Formula  Symmetry  System  Theory  Remark  Result
monoclinic CdZn₃S₃Se  Cm  -  r2SCAN  -  elastic Debye temperature 291.8 K
Na2AcYTe4  P2/m  -  PBEsol  -  static dielectric constant 16
orthorhombic PtSnTe (platinum tin telluride)  Pca2₁  fluorine on the tellurium site, in the growth that favours it most  r²SCAN with HSE06 band edges  further charges may be stable  formation energy with Fermi level at valence band top (charge +1) 1.10 eV; formation energy with Fermi level at valence band top (charge 0) 1.26 eV
C49 HfSi2  Cmcm  at 300 K  r2SCAN  -  median speed (heat carriers along the best direction) 2.4 km/s; median lifetime (heat carriers along the best direction) 18 ps
monoclinic YbSnI₄ (ytterbium tin iodide)  P2/m  -  HSE06  -  calculated band gap 2.4 eV
tetragonal InGa₃P₂Bi₂  P-4m2  -  PET-OMAD-S (machine-learned potential)  -  lowest optical phonon at the zone centre (negative if imaginary) 18.60 cm⁻¹
monoclinic Sr₃SbAs  P2₁/c  -  r²SCAN+rVV10 and r²SCAN  -  strongest infrared line 159 cm-1; strongest infrared line's intensity 245 km/mol; total infrared intensity 1111 km/mol; highest polar longitudinal frequency 192 cm-1
rhombohedral Na₃Tl₃CoBr₈ (sodium thallium cobalt bromide)  R-3m  -  r²SCAN+U+rVV10  -  electrons per atom (filled shells, Tl 6s) 1.9; band centre from the valence band top (filled shells, Tl 6s) -3.71 eV; electrons per atom (filled shells, Tl 6p) 0.8; electrons per atom (filled shells, Co 3d) 7.2; band centre from the valence band top (filled shells, Co 3d) -3.82 eV; electrons per atom (filled shells, Br 4p) 5.5